According to PET-OMat-S (machine-learned potential), In4AlP5 (No. 82) has an E_f of -0.31 eV per atom.

According to r²SCAN, CaScRuO6 (No. 163) has an electric field gradient Vzz at O of -3.86 ×10²¹ V/m², an EFG asymmetry parameter η at the O site of 0.76, a magnitude of CQ(O) of 2.39 MHz and a frequency of the uppermost O NQR line of 0.658 MHz.

According to r²SCAN, CaCu2O4 (I41/a) has a most intense Raman peak of 523 1/cm, a percentage contribution of the strongest mode to the total integrated Raman intensity of 43, a Raman efficiency of the strongest peak of 2900 ×10⁻⁹ per cm per sr, a total Raman efficiency S_tot of 6900 ×10⁻⁹ per cm per sr and a directionally averaged high-frequency permittivity of 8.08.

According to r²SCAN, La4Ni2C5 (Pmm2) has an electric field gradient Vzz at Ni of 5.88 ×10²¹ V/m², an EFG asymmetry parameter η at the Ni site of 0.26, a magnitude of CQ(Ni) of 23.0 MHz and a frequency of the uppermost Ni NQR line of 11.6 MHz.

According to r²SCAN, YSnF7 (No. 4) has an E_hull of 8 meV atom⁻¹, an E_coh per atom of 5.01 eV per atom, a theoretical density of 4.21 g/cm3 and a formation energy with SOC of -3.507 eV per atom.

According to r²SCAN, Y2MgRh2 (No. 71) has a reflectance trough wavelength of 480 nm and a reflectivity at the dip wavelength of 45 %.

According to r²SCAN, CaCeEuYBi2Au2O12 (P1) (remark: the magnetic order is undecided) has a maximum local moment m_max of 6.06 Bohr magnetons, a magnetic polarization J of 0.00 T and an energy gain of the FM state over the most stable alternative spin configuration of -2 meV per magnetic atom.

According to r²SCAN, the 99Ru Mössbauer spectrum of HfRuGe2 (No. 55) has a mean isomer shift δ with respect to metallic ruthenium of -0.47 mm/s.

At the r²SCAN+rVV10 with HSE06 band edges level, a film of columbite CaNb2O6(010) on rhombohedral MgTiO3(10-14) shows an Ev(film) - Ev(substrate) of 0.107 eV and an Ec(film) - Ec(substrate) of 0.125 eV.

At the r²SCAN with spin–orbit coupling level, electrons in monoclinic Li2ZrO3 (No. 15) shows a S (900 K, doping 1e+18 cm⁻³) of -674 uV/K, a S (900 K, doping 1e+19 cm⁻³) of -476 uV/K, a S (900 K, doping 1e+20 cm⁻³) of -287 uV/K and a S (900 K, doping 1e+21 cm⁻³) of -135 uV/K.

According to r²SCAN, Sc2ZrCo (No. 63) has an elastic stiffness C44 of 12.7 GPa, an elastic stiffness C55 of 39.0 GPa and an elastic stiffness C66 of 41.2 GPa.

At the HSE06 with spin–orbit coupling level, electrons in Ag2CdSnS4 (Pmn21) shows a maximum S²σ/τ at 300 K of 1.6 ×10¹⁰ W/(m K² s), a maximum S²σ/τ at 600 K of 4.5 ×10¹⁰ W/(m K² s) and a maximum S²σ/τ at 900 K of 8.0 ×10¹⁰ W/(m K² s).

At the PBEsol+DMFT level, TiZr2C2 (No. 71) (+1% biaxial strain in the (001) plane) shows a theoretical band gap Eg of 0.00 eV.

According to r²SCAN+U, PuHfO3 (Pnma) has a number of 2p electrons per oxygen atom in filled states of 4.8 and a centre of gravity of the occupied O 2p states with respect to the top of the valence band of -6.21 eV.

According to r²SCAN, Sr2VO3(PO4) (No. 8) (remark: signs depend on the cell's orientation) has an ionic Pockels tensor component r11^ion of -2.11 pm/V, an ionic Pockels tensor component r13^ion of 1.06 pm/V, an ionic Pockels tensor component r51^ion of 0.19 pm/V, an ionic Pockels tensor component r62^ion of 0.53 pm/V, an ionic Pockels tensor component r53^ion of -0.11 pm/V and an ionic Pockels tensor component r31^ion of 0.32 pm/V.

At the r²SCAN+U level, CoPO4 (No. 14) shows an average electron effective mass of 8.30 m0.